Computed values

The point defect Mg_Y in γ-yttrium disilicate [P21/c, no. 14] was studied in DD-RSH-CAM (remark: further charges may be stable), where its transition level above valence band (0/-1) equals 2.49 eV and its transition level below conduction band (0/-1) equals 6.25 eV.

Within r2SCAN with HSE06 band edges, Cl on O's site in CaMgP2O7 [P-1] (site 2i at 0.37 0.1 0.66) is found to have a transition level above valence band (+1/-1) of 4.49 eV and a transition level below conduction band (+1/-1) of 2.72 eV.

Within r2SCAN with HSE06 band edges, K on Ba's site in BaLa2Sc2O7 [P42/mnm] is found to have a transition level above valence band (0/-1) of 0.75 eV and a transition level below conduction band (0/-1) of 4.58 eV.

Br on S's site in CsDyS4 [P4/nbm] was studied in r2SCAN+rVV10 with HSE06 band edges (remark: 4f levels left out), where its transition level above valence band (0/-1) equals 0.74 eV and its transition level below conduction band (0/-1) equals 1.25 eV.

Zr on Sm's site in BaSm2PtO5 [P4/mbm] was studied in HSE06 (remark: further charges may be stable; 4f levels left out), where its transition level above valence band (+1/0) equals 3.11 eV, its transition level below conduction band (+1/0) equals 0.79 eV, its transition level above valence band (0/-1) equals 3.11 eV, its transition level below conduction band (0/-1) equals 0.78 eV, its transition level above valence band (-1/-3) equals 3.27 eV and its transition level below conduction band (-1/-3) equals 0.63 eV.

The Al_Zr-Y_Zr complex in HZO (HfZrO4) [Pc, no. 7] (long-range-ordered alloy) was studied in PBE0 (remark: the host may rearrange around Al_Zr–Y_Zr(+1)), where its transition level above valence band (+1/0) equals 0.90 eV.

The point defect O_F in BABF (BaAl(BO3)F2) [P-62c, no. 190] was studied in HSE06, where its transition level above valence band (+1/0) equals 1.84 eV, its transition level below conduction band (+1/0) equals 6.46 eV, its transition level above valence band (0/-1) equals 2.91 eV and its transition level below conduction band (0/-1) equals 5.40 eV.

Within DD-RSH-CAM, the point defect V_Se in antifluorite sodium selenide (remark: further charges may be stable) is found to have a transition level above valence band (+2/+1) of 2.18 eV, a transition level below conduction band (+2/+1) of 2.12 eV, a transition level above valence band (+1/0) of 3.11 eV and a transition level below conduction band (+1/0) of 1.18 eV.